According to Boltzmann equation in r²SCAN, HfN2Zn [P3m1] has a ratio of coherence conductivity κc to total lattice thermal conductivity κL at 300 K (BTE with the r2SCAN functional) of 2.37 %, a ratio of largest to smallest principal lattice thermal conductivity at 300 K from the phonon Boltzmann equation at the r²SCAN level of 1.30, a minimum principal component of κph(300 K) from the BTE at the r²SCAN level of 7.36 W m-1 K-1, an average frequency-normalised phonon linewidth at 300 K (Boltzmann transport, r2SCAN) of 3.31 % and an isotropic average of the lattice thermal conductivity tensor at 300 K (Boltzmann transport, r2SCAN meta-GGA) of 8.81 W m-1 K-1.
According to r²SCAN+rVV10, amorphous Si0.84Ca0.16O0.455N0.923 (remark: a learned potential made the glass) has a density (d) of 2.854 g/cm^3, a modulus of elasticity of 151.243 GPa, an average cation coordination of 4.296, an average nearest-neighbor bond length of 1.884 angstrom and a formation energy of -1.709 eV per atom.
According to DFT-r2SCAN, Sr2La2MgRu3O12 [P1] has a net magnetization of 0.3 μ_B/atom.
At the DFT-r2SCAN level, the 193Ir Mössbauer spectrum of CaPtIrO6 [P-31c] shows an Ir IS vs. Ir metal of 0.63 mm/s.
At the r²SCAN+rVV10 level, AsSnTe3Tl [P2_1/m] shows a first-neighbor distance r(As–Te) of 2.60 angstrom, a first-neighbor distance r(Sn–Te) of 3.02 angstrom and a first-neighbor distance r(Tl–Te) of 3.33 angstrom.
According to DFT-r2SCAN, CuInMg [Pnma] has a real part of the dielectric function at 633 nm of -13 and an imaginary permittivity ε″ at 633 nm of 10.
At the DFT-r2SCAN level, Ca2Pd17 [R-3m] shows a plasma frequency of 2.78 eV, an rms electron group velocity at EF of 2.09 ×10⁵ m/s, an electrical resistivity times electron MFP of 15.2 ×10⁻¹⁶ Ω m², a min. plasma freq. of 2.67 eV, a max. plasma freq. of 2.84 eV and a ρλ along the most favorable axis of 15.1 ×10⁻¹⁶ Ω m².
At the DFT-r2SCAN level, La2MgPt3Zn4 [P-4m2] shows a formation energy from the elements of -0.8 eV per atom.